DFT results

With r²SCAN, with independent particles, we obtain for La2NiPtO6 in P21/c (gap: own) a film thickness required to reach an optical density of 3 at 193 nm of 101 nm, an optical constant n of the film at a wavelength of 193 nm of 2.49 and an imaginary refractive index k of the film at 193 nm of 1.03.